DFT results

DFT-r2SCAN predicts that scandium monohydride [P42/mmc, #131] has a unit cell volume (Z = 2) of 53.04 Å³.

PET-OMat-S (machine-learned potential) gives WV3O8 [Cmmm, #65] a cell volume V (Z = 2) of 264.5 Å³.

SevenNet-l3i5 (machine-learned potential) gives Al2In2AsBi3 [Pmm2, #25] a unit-cell volume (Z = 1) of 275.4 Å³.

GFN1-xTB (tight binding) gives zinc-blende SiSn a unit cell volume of 219.5 Å³ and a number of atoms in the cell of 8.

PET-MAD-S 1.6 (machine-learned potential) gives V2AuCu [P4mm, #99] a cell volume of 55.66 Å³ and a number of atoms in the cell of 4.

DFT-HSE06 predicts that Tl4HgNb2O8 [C2/m, #12] has a conventional cell volume of 2042 Å³ and a number of formula units Z of 6.

DFT-r2SCAN predicts that Nd4Mg7Ge6 [C2/m, #12] has a unit cell volume (Z = 2) of 778.3 Å³.

optB88-vdW gives thorium nitride iodide [P4/nmm, #129] a unit-cell volume (Z = 2) of 158.6 Å³ and a volume per atom of 26.44 Å³.